- La3SbN in P4/mbm: r2SCAN+rVV10 nearest-neighbour La–N distance 2.53 Å, nearest-neighbour La–Sb distance 3.45 Å
- InGe6Te8 in R-3: r2SCAN+rVV10 nearest-neighbour Ge–Te distance 2.68 Å, nearest-neighbour In–Te distance 2.98 Å
- Ca12PtZn6 in Im-3: DFT (r2SCAN) nearest-neighbour spacing d(Zn–Zn) 2.53 Å, nearest-neighbour Ca–Zn distance 2.98 Å, nearest-neighbour Ca–Pt distance 3.50 Å
- TiCo2Ni in P4/mmm: DFT (r2SCAN) nearest-neighbour spacing d(Co–Co) 2.50 Å, nearest-neighbour Ti–Ni distance 2.50 Å
- Ca2RhCuSn4 in Amm2: DFT (r2SCAN) nearest-neighbour Rh–Sn distance 2.73 Å, nearest-neighbour Cu–Sn distance 2.74 Å, nearest-neighbour Ca–Rh distance 3.06 Å, nearest-neighbour Ca–Cu distance 3.09 Å
- Ca2Pt2Si in C2/c: DFT (r2SCAN) nearest-neighbour Pt–Si distance 2.44 Å, nearest-neighbour Ca–Pt distance 3.02 Å
- Cs2LiYbI6 in Fm-3m: r2SCAN+rVV10 nearest-neighbour Li–I distance 2.92 Å, nearest-neighbour Yb–I distance 2.98 Å, nearest-neighbour Cs–I distance 4.18 Å
- SrCu2Zn9 in I41/amd: DFT (r2SCAN) nearest-neighbour Cu–Zn distance 2.50 Å, nearest-neighbour Sr–Zn distance 3.29 Å
- kotoite-type Cd3(BO3)2: DFT (r2SCAN) nearest-neighbour B–O distance 1.37 Å, nearest-neighbour Cd–O distance 2.26 Å
- LiYSe2 in R-3m: DFT (r2SCAN) nearest-neighbour Li–Se distance 2.85 Å, nearest-neighbour Y–Se distance 2.86 Å
- MgIrPdSn in F-43m: DFT (r2SCAN) nearest-neighbour Ir–Sn distance 2.76 Å, nearest-neighbour Mg–Ir distance 2.76 Å, nearest-neighbour Mg–Pd distance 2.76 Å
- Sr4MgAu in P2_1/m: DFT (r2SCAN) nearest-neighbour Sr–Au distance 3.16 Å, nearest-neighbour Sr–Mg distance 3.47 Å
- NiRuIr4 in Pmmm: DFT (r2SCAN) nearest-neighbour spacing d(Ir–Ir) 2.57 Å, nearest-neighbour Ni–Ir distance 2.64 Å, nearest-neighbour Ru–Ir distance 2.69 Å
- LaCuAl in P-62m: DFT (r2SCAN) nearest-neighbour Cu–Al distance 2.64 Å, nearest-neighbour La–Cu distance 3.02 Å
- LaPdIn2 in Cmcm: DFT (r2SCAN) nearest-neighbour Pd–In distance 2.81 Å, nearest-neighbour La–Pd distance 3.07 Å
- ordered Rb0.5K0.5Te in P-62m: r2SCAN+rVV10 nearest-neighbour spacing d(Te–Te) 2.79 Å, nearest-neighbour K–Te distance 3.57 Å, nearest-neighbour Rb–Te distance 3.65 Å
- ZrNi2Sn2 in P4/nmm: DFT (r2SCAN) nearest-neighbour Ni–Sn distance 2.39 Å, nearest-neighbour Zr–Sn distance 3.10 Å
- La2Ni3SnGe4 in P-4m2: DFT (r2SCAN) nearest-neighbour Ni–Ge distance 2.35 Å, nearest-neighbour Sn–Ge distance 2.68 Å, nearest-neighbour La–Ge distance 3.19 Å
- otavite (CdCO3) in R-3c: DFT (r2SCAN) nearest-neighbour C–O distance 1.29 Å, nearest-neighbour Cd–O distance 2.30 Å
- C14H12CoN4O2 in C2/c: r2SCAN+rVV10 nearest-neighbour C–H distance 1.08 Å, nearest-neighbour C–N distance 1.19 Å, nearest-neighbour C–O distance 1.20 Å, nearest-neighbour spacing d(C–C) 1.38 Å, nearest-neighbour Co–N distance 1.91 Å
- Cr4CoIr3 in I4/mmm: DFT (r2SCAN) nearest-neighbour Cr–Co distance 2.62 Å, nearest-neighbour Cr–Ir distance 2.62 Å
- Rb3Ag2NpBr9 in P-3m1: r2SCAN+U nearest-neighbour Ag–Br distance 2.72 Å, nearest-neighbour Np–Br distance 2.77 Å, nearest-neighbour Rb–Br distance 3.50 Å
- Hg3RuO2F6 in P-3m1: r2SCAN+rVV10 nearest-neighbour Ru–F distance 1.93 Å, nearest-neighbour Hg–O distance 2.06 Å
- PbFe3O(PO4)3 in P2_1/m: r2SCAN+U nearest-neighbour P–O distance 1.51 Å, nearest-neighbour Fe–O distance 1.87 Å, nearest-neighbour Pb–O distance 2.54 Å
- NdRu3B2 in P6/mmm: DFT (r2SCAN) nearest-neighbour Ru–B distance 2.20 Å, nearest-neighbour spacing d(Nd–Nd) 3.03 Å
- EuGdAuTe3 in P2_1/m: r2SCAN+rVV10 nearest-neighbour Au–Te distance 2.78 Å, nearest-neighbour Gd–Te distance 3.05 Å, nearest-neighbour Eu–Te distance 3.25 Å
- Cs3NaCu2Cl6 in P-3m1: r2SCAN+rVV10 nearest-neighbour Cu–Cl distance 2.20 Å, nearest-neighbour Na–Cl distance 2.75 Å, nearest-neighbour Cs–Cu distance 3.33 Å, nearest-neighbour Cs–Cl distance 3.38 Å
- Cs5AgF in C2/c: DFT (r2SCAN) nearest-neighbour Cs–F distance 2.81 Å, nearest-neighbour Cs–Ag distance 3.74 Å
- LaYPt2 in Amm2: DFT (r2SCAN) nearest-neighbour La–Pt distance 2.93 Å, nearest-neighbour spacing d(Pt–Pt) 2.97 Å, nearest-neighbour Y–Pt distance 3.00 Å
- Ni2Ge3O8 in C2/m: r2SCAN+U nearest-neighbour Ge–O distance 1.85 Å, nearest-neighbour Ni–O distance 1.97 Å
- Na2RuF6 in P4_2/mnm: DFT (r2SCAN) nearest-neighbour Ru–F distance 1.89 Å, nearest-neighbour Na–F distance 2.23 Å
- Sm2Mn12P7 in P-6: DFT (r2SCAN) nearest-neighbour Mn–P distance 2.31 Å, nearest-neighbour Sm–P distance 2.93 Å